With r2SCAN+U, we obtain for triclinic AgCrOF<sub>4</sub> (P-1) an energy above the hull (EAH) of 131 meV atom⁻¹, an electronic density of states at the Fermi level N(E<sub>F</sub>) of 0.32 per eV per atom, a γ<sub>band</sub> of 5.18 mJ/(mol K²) and a theoretical density of 4.67 g cm⁻³. With r2SCAN, we obtain for tetragonal BaAu<sub>6</sub>Si<sub>2</sub> (P4/mmm) an energy above the hull (EAH) of 99 meV atom⁻¹, a cohesive energy per atom of 3.84 eV per atom, an electronic density of states at the Fermi level N(E<sub>F</sub>) of 0.25 per eV per atom, a γ<sub>band</sub> of 5.31 mJ/(mol K²), a theoretical density of 10.92 g cm⁻³ and a ΔH<sub>f</sub> (incl. SOC) of -0.293 eV per atom. With r2SCAN, we obtain for YbCu2 (Imma) an energy above the hull (EAH) of 0.0 meV atom⁻¹, a cohesive energy per atom of 3.49 eV per atom, an electronic density of states at the Fermi level N(E<sub>F</sub>) of 0.57 per eV per atom, a γ<sub>band</sub> of 4.02 mJ/(mol K²), a theoretical density of 9.57 g cm⁻³ and a ΔH<sub>f</sub> (incl. SOC) of -0.235 eV per atom. With r2SCAN, we obtain for Ag2Al7 (P-31m) an energy above the hull (EAH) of 30 meV atom⁻¹, a cohesive energy per atom of 3.42 eV per atom, an electronic density of states at the Fermi level N(E<sub>F</sub>) of 0.36 per eV per atom, a γ<sub>band</sub> of 7.74 mJ/(mol K²) and a theoretical density of 4.59 g cm⁻³. With PBEsol+DMFT, we obtain for monoclinic NiCuAg<sub>3</sub> (Cm) (at a pressure of 16 GPa) an electronic specific heat coefficient of 6.775 mJ/(mol K²). With r2SCAN, we obtain for hexagonal Hf<sub>2</sub>MnFe<sub>3</sub> (P6<sub>3</sub>/mmc) an energy above the hull (EAH) of 34 meV atom⁻¹, a cohesive energy per atom of 5.20 eV per atom, an electronic density of states at the Fermi level N(E<sub>F</sub>) of 0.39 per eV per atom, a γ<sub>band</sub> of 5.52 mJ/(mol K²), a theoretical density of 10.94 g cm⁻³ and a ΔH<sub>f</sub> (incl. SOC) of -0.210 eV per atom. Calculations on tetragonal CoCu<sub>2</sub>Ni<sub>2</sub> (I4mm) with PBEsol+DMFT yield an electronic specific heat coefficient of 68.25 mJ/(mol K²). Calculations on tetragonal V<sub>5</sub>Ru<sub>4</sub>Ir (P4/mmm) with PBEsol+DMFT yield an electronic specific heat coefficient of 43.16 mJ/(mol K²). Calculations on orthorhombic PtNi (Pmmn) with PBEsol+DMFT yield an electronic specific heat coefficient of 17.950 mJ/(mol K²). In experiments on Pt0.5Ni0.5 (alloy, disordered fcc, Fm-3m), the Sommerfeld coefficient is 12.81 mJ/(mol K²) (polycrystal, disordered, low-temperature specific heat). Calculations on tetragonal Fe<sub>4</sub>Ir<sub>3</sub>Ni (I4/mmm) with PBEsol+DMFT (remark: not the ground state) yield an electronic specific heat coefficient of 79.384 mJ/(mol K²). Calculations on YGaSi (Imma) with r2SCAN yield an energy above the hull (EAH) of 0.0 meV atom⁻¹, a cohesive energy per atom of 4.61 eV per atom, an electronic density of states at the Fermi level N(E<sub>F</sub>) of 0.17 per eV per atom, a γ<sub>band</sub> of 1.20 mJ/(mol K²) and a theoretical density of 5.22 g cm⁻³. Calculations on rhombohedral Sn<sub>4</sub>P<sub>3</sub> (tetratin triphosphide) (R-3m) with r2SCAN yield an entropy of lattice vibrations at 50 K of 35.7 J/(mol K), an entropy of lattice vibrations at 100 K of 100.8 J/(mol K), an entropy of lattice vibrations at 200 K of 198.8 J/(mol K), an entropy of lattice vibrations at 298 K of 263.2 J/(mol K), an entropy of lattice vibrations at 600 K of 382.2 J/(mol K) and an entropy of lattice vibrations at 1000 K of 470.4 J/(mol K).